DFT results

BEEF-vdW run on TaBSe (R-3m) finished: volume of the conventional unit cell (hexagonal axes, Z = 6) = 285.5 Å³, volume per atom = 15.86 Å³
r2SCAN+rVV10 run on Pr₃NSe₃ (Pnma) finished: unit cell volume (28 atoms) = 723.5 Å³
r2SCAN+D4 run on Mg₂Hf₂Te₄IBr₃ (P3m1) finished: conventional cell volume (12 atoms) = 367.7 Å³
DFT-PBEsol run on Nb2Fe3Pt3 (Pmmm) finished: unit-cell volume = 109.8 Å³, number of formula units Z = 1
DFT (LDA) run on CdI2-type stannic selenide finished: volume of the conventional unit cell = 73.39 Å³, number of formula units Z = 1
DFT-PBEsol run on boron subarsenide (B₆As) finished: unit cell volume (hexagonal axes, 42 atoms) = 384.7 Å³
DFT-r2SCAN run on CsCl-type ruthenium monosilicide (Pm3̄m) finished: conventional cell volume = 24.70 Å³, number of atoms in the cell = 2
PET-OMAD-S (machine-learned potential) run on Sr5NbV3O15 (P3m1) finished: volume of the conventional unit cell = 287.4 Å³, number of formula units Z = 1
DFT-r2SCAN run on TiMoZnAl (Pmmm) finished: cell volume (Z = 1) = 59.85 Å³, volume per atom = 14.96 Å³
N12 run on chalcopyrite-type zinc tin antimonide finished: cell volume (16 atoms) = 501.1 Å³
MACE-MPA-0 (machine-learned potential) run on SrCa₃Pb₂Ti₂O₁₂ (P4̄) finished: unit-cell volume (20 atoms) = 263.7 Å³
EAM (force field) run on AgAl3 (Pmmm) finished: unit cell volume (4 atoms) = 66.69 Å³
DFT-r2SCAN run on NbSiB (Cmcm) finished: unit-cell volume (12 atoms) = 140.5 Å³, volume per atom = 11.71 Å³
r2SCAN+rVV10 run on NaCuS (P6₃/mmc) finished: cell volume = 104.0 Å³, number of formula units Z = 2
MACE-MPA-0 (machine-learned potential) run on RhNiAl₂ (P4/mmm) finished: unit cell volume = 51.21 Å³, number of formula units Z = 1
DFT-r2SCAN run on SrNbNO₂ (P4mm) finished: cell volume V (5 atoms) = 70.22 Å³